* SnGa2S in I-42d, no. 122: PET-MAD-S 1.6 (machine-learned potential) volume of the conventional unit cell (16 atoms) 403.1 Å³, volume per atom 25.19 Å³
* PbAl2S4 in Cccm: PET-OMat-S (machine-learned potential) unit cell volume (28 atoms) 667.1 Å³